DFT results

monoclinic YCuSe2 (P2/m), interstitial H (H(i)), in the growth that favours it most
functional: r²SCAN with HSE06 band edges
remark: further charges may be stable
defect formation energy at the valence band maximum (q = +1): 1.13 eV
defect formation energy at the valence band maximum (q = 0): 2.04 eV
defect formation energy at the valence band maximum (q = -1): 2.81 eV

orthorhombic ordered In0.5Al0.5N (Pna21), neutral Al-site vacancy (V(Al))
functional: DFT (r2SCAN)
ΔM_tot per vacancy: 3 μB

monoclinic MnAs2Te4 (C2/m)
functional: r²SCAN+rVV10
energy above the convex hull: 41 meV per atom
E_coh per atom: 2.94 eV/atom
ρ_calc: 5.98 g/cm³
spin-orbit-corrected formation energy per atom: -0.133 eV/atom

orthorhombic NbMoS2Se2 (Imm2)
functional: optB88-vdW
DOS near EF (about ±0.4 eV): 0.386 states/eV per atom

Cd2SnSiAsSb3 (P1)
functional: DFT (r2SCAN)
average distance from Si to its 4 nearest neighbors: 2.540 Å

orthorhombic lithium orthothioborate (Li3BS3) (Pnma), P atom occupying a S lattice site (P(S)), site 4c at 0.3 0.25 0.16
functional: r²SCAN with HSE06 band edges
ZPL (h⁺ capture at q = -1): 2.13 eV
relaxation energy E_rel (hole capture, initial charge -1): 0.77 eV
average phonon energy for hole capture in charge state -1: 43 meV
Huang–Rhys factor (lower bound) for hole capture in the -1 charge state: 17.9
classical hole capture barrier (q = -1): 0.60 eV
emission peak energy for radiative hole capture in charge state -1: 1.36 eV

monoclinic Na8Cu5O10 (Cm)
functional: DFT (r2SCAN)
number of electrons in occupied 3d states per Cu atom: 9.1
DOS-weighted average of E − E_VBM over occupied Cu 3d states: -3.24 eV
number of electrons in occupied 2p states per O atom: 5.2
DOS-weighted average of E − E_VBM over occupied O 2p states: -3.30 eV

tetragonal Ca2Mn2Si2C (I4/mmm)
functional: r²SCAN+rVV10
resistivity × MFP, worst axis: 48.7 ×10⁻¹⁶ Ω m²